ZnAlF5 (Immm)
functional: r2SCAN
remark: has imaginary modes
most negative phonon frequency: -50 cm⁻¹
phonon cutoff frequency: 817 cm⁻¹
maximum ω_LO(Γ): 817 cm⁻¹